Th$_2$CuSi$_3$ (P$\bar{6}$m2, #187); DFT (PBEsol); total magnetic moment 0.00 μB/formula unit
CoRuCu (I4mm, #107); LAK (remark: another spin order may be lower); magnetic moment per formula unit 2.77 μB
Cr$_2$WSbO$_8$ (P2, #3); r2SCAN meta-GGA; magnetic moment per formula unit 0.00 μB
K$_2$MnCoF$_6$ (P4/mmm, #123); DFT-LDA (remark: not the ground state); net moment 7.69 μB/formula unit
NiSc2O4 (Fd-3m); r2SCAN+U; magnetic moment 0.00 μB per formula unit
CoInSn$_4$ (C2/c, #15); r2SCAN meta-GGA; net magnetic moment 0.8 μB per formula unit
Gd$_7$RuI$_{12}$ (R$\bar{3}$, #148); r2SCAN+rVV10; magnetic moment 0.00 μB per formula unit
TaW (Cmmm, #65); r2SCAN+rVV10; total spin moment 0.00 μB/formula unit
perovskite RbMnF$_3$ (Pm$\bar{3}$m, #221); PBEsol+U (remark: not the ground state); magnetic moment 5.0 μB per formula unit
Rb$_3$Sn$_2$Br$_9$ (P3m1, #156); r2SCAN+rVV10; magnetic moment 0.00 μB/formula unit
CdInSbTe (R3m, #160); r2SCAN+rVV10; net magnetic moment 0.00 μB per formula unit
RbRa$_4$B$_3$N$_6$ (Im$\bar{3}$m, #229); r2SCAN meta-GGA; total magnetic moment per formula unit 0.00 μB